With LDA, we obtain for Hf2 S1 Se1 Te2 (space group P3m1) a formation energy of -1.2 eV per atom.
With HSE06, we obtain for Br8 Ce3 Na1 (space group R3̄m) a calculated gap of one spin of 5.07 eV.
With r²SCAN+rVV10, we obtain for amorphous Sb41Te59 (remark: a learned potential made the glass) a density of 5.85 g/cm³.
With r²SCAN+rVV10 with HSE06 band edges, we obtain for a Te self-interstitial in Ba1 Mg1 Te2 (space group Pnma) (optimal growth conditions for forming the defect) (remark: further charges may be stable) a formation energy with Fermi level in mid gap of 1.15 eV.
With PBEsol, we obtain for ordered BaZn₃.₅Cd₀.₅ (space group P4̄m2) (uniaxial [110] strain of +2%) a volume of 22 Å³ per atom.
With r²SCAN, we obtain for Al2 Ir3 Mn1 (space group P3̄m1) an elastic constant (C11) of 424 GPa, an elastic constant (C12) of 163 GPa, an elastic constant (C13) of 139 GPa, an elastic constant (C33) of 438 GPa, an elastic constant (C44) of 125 GPa and an elastic constant (C14) of -23.7 GPa.
With r²SCAN+rVV10, we obtain for FrNpTe2 (space group P63/mmc) an effective density of valence states at 300 K of 1.1e+19 per cm³, a distance to the next valence band of its spin of 0.00 eV and a distance to the valence top of the other spin of 1.13 eV.
Calculations on Cr5 Nb6 Ni1 (space group Immm) (uniaxial [001] strain of -3.6%) with WC yield a density of states within about 0.4 eV of the Fermi level of 0.950 states/eV per atom.